Simulation summary

monoclinic Sn$_2$Ir$_2$Ca$_2$B (C2/m, no. 12) by DFT-r2SCAN -> mean atomic volume 21 Å^3/atom
monoclinic Ga$_2$Co$_4$Zr$_3$ (C2/m, no. 12) by DFT-r2SCAN -> largest spin magnetic moment in an atom-centered sphere 1.15 μB
tetragonal SnCd$_2$SiAs$_4$ (I-42m, no. 121), at a temperature of 300 K by r2SCAN+rVV10 -> frequency at which the normalised accumulated lattice thermal conductivity reaches 50% 32 cm-1, frequency at which the normalised accumulated lattice thermal conductivity reaches 90% 83 cm-1
Y6SnAs2Se3 (C2/m) by r2SCAN+rVV10 (remark: metallic, and in good metals electrons carry most of the heat) -> ratio of bulk modulus to shear modulus 1.55, longitudinal speed of sound 4.98 km/s, speed of sound (transverse waves) 2.93 km/s, Debye sound velocity v$_D$ 3.25 km/s, Debye temperature 331 K, theoretical minimum κ$_L$ 0.70 W/m-K
C18H14BrNO2 (P-1) by r2SCAN+rVV10 -> average QTAIM charge of C 0.16 e, average QTAIM charge of H 0.06 e, average QTAIM charge of O -1.16 e, average QTAIM charge of N -1.24 e, average QTAIM charge of Br -0.09 e
monoclinic OsNa$_5$O$_6$ (C2/m, no. 12) by DFT-r2SCAN -> O rms displacement from equilibrium along a, ⟨u_a²⟩^(1/2), at 298 K 0.084 angstrom, root-mean-square displacement of oxygen atoms along b at 298 K 0.083 angstrom, rms displacement of O along c at 298 K 0.085 angstrom
orthorhombic Ca$_3$NaSb$_2$H (Immm, no. 71) by r2SCAN+rVV10 -> zz component of the Na electric-field-gradient tensor in its principal axis system 0.25 ×10²¹ V/m², asymmetry parameter η of the Na EFG tensor 0.97, Na quadrupolar coupling constant C$_Q$ (absolute value) 0.626 MHz, highest nuclear quadrupole resonance frequency of sodium 0.359 MHz, zz component of the Sb electric-field-gradient tensor in its principal axis system 2.76 ×10²¹ V/m², asymmetry parameter η of the Sb EFG tensor 0.16
hexagonal Li$_2$Ba$_2$SbBi (P-6m2, no. 187) by HSEsol -> calculated bandgap 1.1 eV
KFe5Si2O12 (C2) by r2SCAN+U -> total magnetic moment per atom 0.0 μB/atom
rhombohedral Pt (R-3m, no. 166) by DFT (LDA) -> density of states N(E) averaged over approximately E$_F$ ± 0.2 eV 1.816 states/eV per atom, mean carrier speed at the Fermi energy 3.528 10⁵ m/s
cubic Y2O3 (Ia-3), interstitial Au by r2SCAN with HSE06 band edges (remark: further charges may be stable) -> transition level ε(4+/3+) measured from the VBM 0.30 eV, transition level ε(4+/3+) measured down from the CBM 5.35 eV, transition level ε(3+/2+) measured from the VBM 1.20 eV, transition level ε(3+/2+) measured down from the CBM 4.45 eV
tetragonal IrRh$_3$Y$_2$Si$_4$ (P-4m2, no. 115) by DFT-r2SCAN -> ε$_1$ at 633 nm -0.99, Im(ε) at 633 nm 17